Calculated properties

BaAg4Zn (space group P-6m2) was studied in r²SCAN, where its unit-cell volume (6 atoms) equals 133.1 Å³ and its volume per atom equals 22.19 Å³.
AlPtV6 (space group Pm-3) was studied in HSE, where its unit-cell volume (Z = 1) equals 107.4 Å³ and its volume per atom equals 13.43 Å³.
Within r²SCAN, Rh2TiP12 (space group C2/c) is found to have a unit-cell volume of 947.4 Å³ and a number of formula units Z of 4.
Within r²SCAN+D3(BJ), Ta3NbSe8 (space group R3m) is found to have a unit-cell volume (hexagonal axes, 36 atoms) of 797.1 Å³.
Within r²SCAN, CoZrSi (space group Pnma) is found to have a unit-cell volume of 177.2 Å³ and a number of atoms in the cell of 12.
AlTaSiO6 (space group I41md) was studied in HSE, where its unit-cell volume (Z = 8) equals 676.1 Å³.
Within MACE-MPA-0 (machine-learned potential), Bi2YO4Br (space group P4/mmm) is found to have a unit-cell volume of 142.9 Å³ and a number of atoms in the cell of 8.
Within r²SCAN, VTiLa2O6 (space group Fm-3m) is found to have a unit-cell volume (Z = 4) of 485.0 Å³.